Calculated properties

[DFT (LDA)] zinc-blende ZnSe (F-43m), +1.5% uniaxial strain along [001]: computed min. direct gap = 1.216 eV; vs expt.: unstrained ZnSe (F-43m): band gap 2.6 eV (300 K)
[DFT (PBEsol)] orthorhombic Ca3Co2LaN4Ni2 (Cmm2): density = 5.18 g cm⁻³, E_compound − E_competing phases = 16 meV/atom, N(E_F) = 0.48 per eV per atom
[DFT (r2SCAN)] orthorhombic O6TaTlW (Ima2), at T = 300 K: κ_lat (a axis) = 1.7 W/(m·K), b-direction phonon thermal conductivity k_ph = 1.5 W/(m·K), lattice part of the thermal conductivity along c = 1.4 W/(m·K)
[DFT (r2SCAN)] triclinic Na3OSb (P1): modulus of elasticity in shear = 14 GPa, elastic modulus (E) = 35 GPa
[r²SCAN+rVV10] hexagonal AuCs5P2 (P63/mmc): ab-plane hole mass = 1.7 m_e, hole effective mass along the c axis = 0.83 m_e
[HISS+SOC] (100)-oriented orthorhombic Bi2Ca3HNa surface (Immm), 11.5 Å slab (remark: doubtful: it includes the strain energy of another functional's geometry): surface energy γ = 0.89 J/m^2
[r²SCAN+rVV10] kyanite (Al2O5Si), (010) face: surface energy γ = 1.49 J/m^2
[r²SCAN with HSE06 band edges] monoclinic O9Sr3W2 (C2/c), La replacing Sr (La_Sr), 4e (0, 0.24, 0.25) (remark: further charges may be stable): no-phonon line energy for hole trapping by the defect in charge state 0 = 3.71 eV, relaxation energy E_rel (hole capture, initial charge 0) = 0.84 eV, ⟨ħω⟩ (h⁺ capture, initial q = 0) = 78 meV, lower limit on the Huang–Rhys factor for hole capture by a center of charge 0 = 10.8, classical barrier for nonradiative hole capture in charge state 0 = 2.44 eV, luminescence band maximum for radiative capture of a hole by the defect with charge 0 = 2.87 eV
[DFT (r2SCAN)] (012)-oriented orthorhombic AlAsBiIn surface (I212121) (remark: on (012), N next to Al, H to As): activation barrier E_a for NH3(ads) dissociation calculated with the r2SCAN functional = 1.16 eV, NH3 dissociated-state energy with the fragments next to each other (r2SCAN meta-GGA) = -0.73 eV, r2SCAN TS energy for NH3 dissociation relative to the gas-phase molecule and clean surface = -0.306 eV
[r²SCAN+rVV10] monoclinic Ag2NbS4Ti (P21/c): magnetization M = 0.00 Bohr magnetons per atom
[r²SCAN+D3(BJ)+SOC] In2Ga2S3Se (R3m), +2% biaxial strain in the (0001) plane, other dimensions held: E_strained − E_unstrained = 7.013 meV/atom, mean biaxial stress (tension positive) = 2.180 GPa
[DFT (PBEsol)] trigonal MnN2Se2 (P-3m1), (0001)-plane biaxial strain: -1.5%: magnetization M = 0.57 Bohr magnetons per atom